| Compound | Space group | Functional | Result |
|---|---|---|---|
| Sr₂Pd₂Ga | C2/c, monoclinic | r²SCAN | unit cell volume 479.7 Å³; number of formula units Z 4 |
| GaBi₂Te | P4/mmm, tetragonal | r²SCAN+rVV10 | conventional cell volume (Z = 1) 121.4 Å³; volume per atom 30.34 Å³ |
| Ru3As10P2 | P-1 | r²SCAN | unit-cell volume (15 atoms) 277.2 Å³; volume per atom 18.48 Å³ |
| LuCrF₅ | C2/c, monoclinic | r²SCAN+U+rVV10 | conventional cell volume 439.3 Å³; number of formula units Z 4 |